DFT results

Ti3Se2Te4 (P-3m1) by r2SCAN+D3(BJ) => volume per atom 25.1 A^3/atom
SrFeRhP2 (I-4m2, tetragonal) by DFT-r2SCAN => intraband plasma frequency 2.27 eV, Fermi velocity v_F (rms) 2.03 ×10⁵ m/s, bulk resistivity × electron mean free path 21.7 ×10⁻¹⁶ Ω m², plasma frequency along the direction where it is lowest 1.49 eV, Drude plasma energy (maximum over directions) 2.57 eV, ρ × λ (best axis) 17.1 ×10⁻¹⁶ Ω m²
B3 zinc oxide by DFT-r2SCAN => wavenumber of the most intense Raman band 390 cm-1, percent of the area under the Raman spectrum due to the strongest band 100, orientationally averaged clamped-ion permittivity 4.51; vs experimental value: ZnO (P63mc): electronic permittivity 3.7 (optical frequencies)
CsBi (P21/c), temperature: 300 by r2SCAN+rVV10 => lattice thermal conductivity along the most conductive direction at 300 K (BTE, r2SCAN) 0.37 W/m-K, Tr(κ_L)/3 of the isotopically pure material at 300 K (BTE, r2SCAN functional) 0.28 W/m-K, r2SCAN BTE 4ph share of heat-carrying phonon scattering at T = 300 K 9.1 %, phonon mean-free-path at a normalised accumulated thermal conductivity of 0.5 at 300 K (Peierls–Boltzmann equation, r²SCAN) 10.8 nm, κ_L along a at 300 K (BTE, r2SCAN) 0.21 W/m-K, lattice thermal cond. κ_latt ∥ b (T = 300 K, r2SCAN, Boltzmann eq.) 0.37 W/m-K
CaCo4Ge6 (I-42m, tetragonal) by DFT-r2SCAN => volume-normalized absorption cross section of a small nanosphere in water (400–700 nm) 9.0 μm²/μm³, volume-normalized absorption cross section of a small nanosphere in water (700–1350 nm) 2.7 μm²/μm³
Sc3Co4Si4 (Immm) by DFT-r2SCAN => formation enthalpy -0.69 eV per atom
VWP2 (Pmc21, orthorhombic) by DFT-r2SCAN => DOS at the Fermi level 0.49 per eV per atom
CuAu2 (I4/mmm, tetragonal) by DFT-r2SCAN => electric field gradient V_zz at Cu -0.70 ×10²¹ V/m², electric field gradient asymmetry η at the copper nucleus 0.00, magnitude of e²qQ/h at the Cu site 3.73 MHz, highest zero-field quadrupole resonance frequency of the Cu nuclei 1.86 MHz
Hf3ZrO8 (Amm2), +3% biaxial strain in the (001) plane by evGW0@r2SCAN => calculated VBM–CBM gap 5.73 eV
KGdTe4 (P4/nbm), at 300 K by r2SCAN+rVV10 => phononic part of the thermal conductivity for heat flow along the crystallographic a axis 1.9 W/m-K, b-direction phonon thermal conductivity k_ph 1.9 W/m-K, phonon thermal conductivity parallel to c 0.61 W/m-K
Sr3As4 (Fdd2, orthorhombic) by HSE06 + SOC => intrinsic charge-carrier density (n_i, 600 K) 2.2e+15 cm^-3, intrinsic charge-carrier density (n_i, 900 K) 1.9e+17 cm^-3
La2In2Sn (C2/m), 119Sn Mössbauer spectrum by DFT-r2SCAN => Sn Mössbauer isomer shift with respect to CaSnO3 or SnO2 1.93 mm/s, Sn quadrupole splitting 0.21 mm/s, electric field gradient V_zz at Sn -2.53 ×10²¹ V/m², electric field gradient asymmetry η at the tin nucleus 0.28